DFT results

With r2SCAN meta-GGA, we obtain for AgInAl4Te8 in C2 a modulus of rigidity of 17 GPa and a Young's modulus of 44 GPa. With r2SCAN with HSE06 band edges, we obtain for H in an interstitial position in monoclinic LaAs2 in Cc a charge-state transition level (+/-) referenced to the VBM of 0.86 eV and a charge-state transition level (+/-) under the CBM of 0.19 eV.